Computed values

* HgPd5Se (space group P4/mmm), (001)-oriented surface, terminated by half a layer of Se, with 2 Pd beneath: DFT-r2SCAN work function 5.23 eV
* Al2CoIr, (110)-cut slab, ~10 Å thick, outermost Al replaced by Si: DFT-r2SCAN work function 5.16 eV
* Rh2SrB2 (space group Fddd), (111)-oriented surface, Sr-terminated, with B beneath: DFT-r2SCAN work function 2.65 eV
* Ga3Nd5 (space group I4/mcm), (101)-oriented surface, Nd-terminated, with Nd and Ga beneath: DFT-r2SCAN work function 2.72 eV
* Cu2NiMn3O8 (space group R-3m), (01-12) surface, ending in half a plane of Cu over 2 O: DFT-r2SCAN work function 4.85 eV
* AlFe3Ta2Sb (space group R3m), (11-20)-oriented surface, non-spin-polarized: DFT-r2SCAN work function 4.37 eV
* NpSO5, two-dimensional structure, +1.2% equibiaxial in-plane strain: DFT-PBEsol (remark: doubtful) work function 6.37 eV
* rhombohedral CuLaO3, (11-20)-oriented surface, terminated by 2 O, with O beneath: DFT-r2SCAN work function 5.82 eV
* Pd8NbTi2 (space group C2/m), (001)-oriented surface, film thickness 6.0 Å: DFT-r2SCAN work function 4.08 eV
* TaNaTe2 (space group P63/mmc), (10-10)-oriented surface: r2SCAN+rVV10 work function 3.38 eV
* NiNbGe (space group Pnma), (100)-oriented surface, terminated by half a layer of Nb, with Nb beneath: DFT-r2SCAN work function 3.80 eV
* Al16Pt7Zr6 (space group Fm-3m), (100)-oriented surface, terminated by 4 Al, with Zr4Pt3 beneath: DFT-r2SCAN work function 4.25 eV